Within HSE, LiPtRhO4 (Imma, no. 74) is found to have a calculated minimum vertical gap between the valence and conduction bands of 2.82 eV.